crystal; space group; system; method; result
tetragonal BiGa₄Sb₂Te; I4̄2m; -; r2SCAN+rVV10; "interband ε2 at 0.5 eV 28; interband ε2 at 0.75 eV 5.7; interband ε2 at 1 eV 1.9; interband ε2 at 1.25 eV 0.74; interband ε2 at 1.5 eV 0.82; interband ε2 at 2 eV 5.9"
ThFe4Si; P3m1; -; r²SCAN; "largest atomic magnetic moment 2.59 μB; Js 0.00 T; absolute DOS spin polarization at EF 0.00 %; FM stabilisation energy against the most favourable competing order -34 meV per magnetic atom"
triclinic SrZnFeP₂O₈; P1̄; -; r2SCAN+U and HSE06; "high-frequency relative permittivity 2.91; ionic part of the relative permittivity 6.07; refractive index (RI) 1.71; birefringence Δn 0.043; sub-bandgap reflectance 0.068; αe 14.5 Å³ per formula unit"
beta-magnesium pyrophosphate; -; O self-interstitial; r2SCAN with HSE06 band edges; "E(-/2-) - E_VBM 2.98 eV; E_CBM - E(-/2-) 4.51 eV"
tetragonal AgLiTi₄; P4/mmm; -; GGA-PBEsol; "density of states within about 0.2 eV of the Fermi energy 0.810 states/eV per atom; modulus of rigidity (Hill average) 30.06 GPa; Young's modulus E in the Hill approximation 77.95 GPa; second-order elastic constant C11 163.9 GPa; second-order elastic constant C12 4.88 GPa; second-order elastic constant C13 42.38 GPa"
rhombohedral CuAuSr₂; R3m; -; r²SCAN; room-temperature resistivity 12.9 μΩ-cm
orthorhombic SnNiTm; Pnma; -; r²SCAN; DOS(EF) 0.48 per eV per atom
hexagonal MoNiO₃; P6₃22; -; r2SCAN+U; calculated band-gap energy 0.00 eV
hexagonal Sn₄Na₉; P6₃/mmc; -; r²SCAN; worst-axis resistivity scaling figure of merit ρ0 × λ 108 ×10⁻¹⁶ Ω m²
γ-gallium selenide; -; Se-site Br, Wyckoff site 3a, x = 0, y = 0, z = 0.29; HSE; "no-phonon line energy for hole trapping by the defect in charge state 0 1.33 eV; Franck–Condon relaxation energy on hole trapping by the 0 charge state 0.71 eV; average phonon energy for hole capture in charge state 0 16 meV; lower bound on the Huang–Rhys factor S for hole capture in charge state 0 43.6; classical NMP hole-capture barrier (initial charge state 0) 0.13 eV; PL peak position for radiative hole capture by the 0 charge state 0.62 eV"
rhombohedral Ca₃Si₉B₃₆C; R3m; -; r²SCAN; maximum polar LO phonon wavenumber 1060 cm-1
beta-silver metavanadate; Cm; calculated at 300 K; r²SCAN; "median velocity of phonons carrying heat along the worst-conducting direction 1.7 km/s; τ_median of heat carriers along the axis of smallest κ 4.6 ps"
wurtzite zinc oxide; -; negative charge carriers (e⁻); r2SCAN with spin–orbit coupling; "largest ratio of power factor to scattering time at 300 K 1.8 ×10¹⁰ W/(m K² s); largest ratio of power factor to scattering time at 600 K 4.9 ×10¹⁰ W/(m K² s); largest ratio of power factor to scattering time at 900 K 8.9 ×10¹⁰ W/(m K² s)"
orthorhombic Sn₂CuNiPd₄; Pmmm; +3% shear, axes [010] and [001]; HSE; calculated band-gap energy 0.00 eV
Li2C2O4; P21/c; -; r2SCAN shifted to the HSE06 gap; "RI at 589 nm (vibration direction 18° from a) 1.51; refractive index at 589 nm for light polarized along b 1.56; 589 nm refractive index for polarization 33° off the c-axis 1.83"
cubic YbNaFr₂Cl₆; Fm3̄m; -; HSE; calculated minimum direct band gap 3.67 eV